compound & symmetry & functional & result \\
\hline
L10 TaIr & - & PET-OMat-S (machine-learned potential) & volume of the conventional unit cell (Z = 1) 32.27 Å³; volume per atom 16.13 Å³ \\
Co₃MnO₈ & P6₃mc & HSE06 & volume of the conventional unit cell (24 atoms) 226.8 Å³; volume per atom 9.450 Å³ \\
V5Pt7 & C2/m & PBEsol & unit cell volume 336.1 Å³; number of formula units Z 2 \\
Ti3O3N2 & Cmcm & r2SCAN+rVV10 & unit-cell volume 362.9 Å³; number of atoms in the cell 32; volume per atom 11.34 Å³ \\
Sr(SH)Br & P6₃mc & r2SCAN+rVV10 & volume of the conventional unit cell 207.1 Å³; number of formula units Z 2; volume per atom 25.89 Å³ \\
CaTi₄O₉ & I4̄ & r²SCAN & conventional cell volume 315.8 Å³; number of atoms in the cell 28; volume per atom 11.28 Å³ \\
Sm₂PtNiP₂ & Pmc2₁ & PBE & conventional cell volume (Z = 2) 227.6 Å³ \\
AlB2-type zirconium diboride & P6/mmm & r²SCAN & volume of the unit cell 30.87 Å³; number of atoms in the cell 3; volume per atom 10.29 Å³ \\
BiTaC₂ & P6₃mc & r2SCAN+D3(BJ) & volume of the unit cell (Z = 2) 152.7 Å³; volume per atom 19.09 Å³ \\
Ga4P3SCl & Pnma & r2SCAN+D4 & conventional cell volume 773.6 Å³; number of atoms in the cell 36 \\
Cr₂Cl₅ & C2/c & LDA & cell volume (Z = 4) 567.8 Å³ \\
Ti8Si5Ge3 & Cm & revTPSS & volume of the conventional unit cell (32 atoms) 480.0 Å³ \\
CuPt-ordered InGaSb₂ & - & WC & unit-cell volume (hexagonal axes) 376.7 Å³; number of formula units Z 3 \\
Cu & Fm-3m & vdW-DF-cx & unit-cell volume 45.53 Å³; number of atoms in the cell 4 \\
Ag₂PuS₃ & Immm & r²SCAN & unit-cell volume 249.1 Å³; number of atoms in the cell 12; volume per atom 20.76 Å³ \\
MoTiN₂ & R3m & PET-OMAD-S (machine-learned potential) & unit cell volume (hexagonal axes, 12 atoms) 140.8 Å³ \\